Calculated properties

crystal; space group; system; method; remark; result
Im-3m Ta(110) on Pm-3m ZrRh3(110); -; -; r2SCAN+rVV10; -; "interfacial work of separation 5.32 J/m2; shortest nearest-neighbour distance across the interface 2.50 angstrom; ΔΦ (Ta relative to ZrRh3) 0.612 eV"
NiPt2; C2/m, monoclinic; -; r2SCAN; -; "main component Vzz of the EFG tensor at Ni 1.40 ×10²¹ V/m²; asymmetry parameter of the electric field gradient at Ni 0.21; abs(CQ) for Ni 5.47 MHz; highest-frequency Ni NQR line 2.76 MHz"
HfAuZn; P63/mmc, hexagonal; -; r2SCAN; -; "imaginary part of the interband dielectric function at 0.5 eV 74; imaginary part of the interband dielectric function at 0.75 eV 31; imaginary part of the interband dielectric function at 1 eV 21; imaginary part of the interband dielectric function at 1.25 eV 17; imaginary part of the interband dielectric function at 1.5 eV 14; imaginary part of the interband dielectric function at 2 eV 18"
hexagonal Tl (10-10) on a monoclinic HfZrO4 (001) [ferroelectric hafnia (100)] substrate; -; -; r2SCAN+rVV10; -; "shortest nearest-neighbour distance across the interface 2.87 angstrom; interfacial dipole -0.451 eV"
Ru6ZnSi5; Immm, orthorhombic; -; r2SCAN; -; "ruthenium 4d occupation number per atom 7.6; normalized first moment of the occupied Ru 4d projected density of states about EF -2.93 eV; zinc 3d occupation number per atom 9.9; normalized first moment of the occupied Zn 3d projected density of states about EF -7.49 eV; silicon 3p occupation number per atom 2.6; normalized first moment of the occupied Si 3p projected density of states about EF -5.02 eV"
Fe2BiNbO6; R3; -; N12-SX; -; theoretical band gap 2.7 eV
Sc6Sn2O; P-3m1, trigonal; -; r2SCAN; the magnetic order is undecided; "max. atomic moment 0.36 μB; μ_0M_s 0.32 T; magnitude of the spin polarisation P at the Fermi energy 1 %; energy gain of the FM state over the most stable alternative spin configuration 4 meV per magnetic atom"
LaNi3Al2; P6/mmm, hexagonal; -; r2SCAN; -; "width of the energy range where the principal components of Re ε differ in sign 0.00 eV; average interband dielectric loss factor ε″ over the 800–2500 nm band 31"
FrAlPo2; C2/c, monoclinic; -; r2SCAN+rVV10; -; "E_above_hull 0.0 meV/atom; ρ_calc 6.42 g cm⁻³; E_form (SOC) -0.645 eV per atom"
BaMoO3; P63/mmc; double counting: following, bands: r2scan, kelvin: 600; r2SCAN+DMFT at 600 K, paramagnetic; -; "DMFT bandgap Eg in the PM phase 0.0 eV; largest persistent on-site moment along one axis in the paramagnetic DMFT solution 0.47 μB; largest single-axis instantaneous local moment from dynamical mean-field theory 1.67 μB"
ordered PBr1.5I1.5; P-6, hexagonal; pressurized to 3 GPa; r2SCAN+D3(BJ); -; "unit cell dimension a 6.619 angstrom; c 6.154 angstrom; ρ_calc 4.852 g cm⁻³; average nearest-neighbor distance 2.422 angstrom; mean P-site bond distance (CN = 3) 2.422 angstrom"
Ca2Cu3; Immm, orthorhombic; -; r2SCAN; -; mean atomic volume 20 A^3/atom